Calculated properties

Formula  Symmetry  Theory  Result
V2SrBa2O8  R3m, No. 160  PBE+U  unit-cell volume (hexagonal axes) 617.8 Å³; number of formula units Z 3
MgCd2ZnO4  Pm  DFT (PBE)  unit-cell volume 114.8 Å³; number of formula units Z 1
Be2AgLiP2  P4mm, No. 99  PET-OMat-S (machine-learned potential)  unit-cell volume 82.49 Å³; number of formula units Z 1
Ni2CaP2  I4/mmm, No. 139  DFT (r2SCAN)  unit-cell volume (10 atoms) 140.9 Å³
CuIrRh4  C2/m, No. 12  DFT (r2SCAN)  unit-cell volume (12 atoms) 162.4 Å³
γ-CuTi-type AgZr  -  DFT-LDA  unit-cell volume (Z = 2) 75.24 Å³
Pt2Zn2Ge  P-3m1  DFT (PBEsol)  unit-cell volume 80.35 Å³; number of formula units Z 1
ZnS  R3m, No. 160  vdW-DF-cx  unit-cell volume (hexagonal axes) 466.3 Å³; number of formula units Z 12
AlRuTi  Cmcm, No. 63  DFT (r2SCAN)  unit-cell volume (12 atoms) 182.0 Å³
PbPt10Ge  Pmmm, No. 47  hybrid DFT (HSE06)  unit-cell volume (Z = 1) 188.7 Å³
RhCrTeO6  P-421m, No. 113  r²SCAN+U  unit-cell volume 192.1 Å³; number of formula units Z 2
InMgLi2  Fm-3m, No. 225  PET-MAD-S 1.6 (machine-learned potential)  unit-cell volume 296.3 Å³; number of atoms in the cell 16
Nb2NiS4TeSe  P-1, No. 2  rVV10  unit-cell volume 383.1 Å³; number of formula units Z 2; volume per atom 21.28 Å³
Si-I  -  DFT (r2SCAN)  unit-cell volume 161.0 Å³; number of atoms in the cell 8
SnO2  C2, No. 5  DFT-LDA  unit-cell volume 594.7 Å³; number of formula units Z 8
LiClO4  Pnma, No. 62  DFT (r2SCAN)  unit-cell volume 283.0 Å³; number of atoms in the cell 24
ZnHgBe2SeTe3  Pmm2, No. 25  DFT (r2SCAN)  unit-cell volume 204.2 Å³; number of formula units Z 1; volume per atom 25.53 Å³
Ag3SeO4F  P-43m  SevenNet-0 (machine-learned potential)  unit-cell volume 142.4 Å³; number of atoms in the cell 9
BiSbTe3  C2/m  DFT-LDA  unit-cell volume 618.6 Å³; number of formula units Z 4; volume per atom 30.93 Å³
Ga4NP2As  Cm, No. 8  PET-OMat-S (machine-learned potential)  unit-cell volume (Z = 2) 302.1 Å³
Zn4MgS4Te  I-4m2, No. 119  MACE-MPA-0 (machine-learned potential)  unit-cell volume 449.4 Å³; number of atoms in the cell 20
half-Heusler SnPtSc  -  DFT-LDA  unit-cell volume (12 atoms) 247.6 Å³
WNiF6  R-3, No. 148  hybrid DFT (HSE06)  unit-cell volume (hexagonal axes, 24 atoms) 327.7 Å³; volume per atom 13.66 Å³
TaScSn2O6  P4/mmm, No. 123  SevenNet-0 (machine-learned potential)  unit-cell volume (Z = 1) 136.3 Å³; volume per atom 13.63 Å³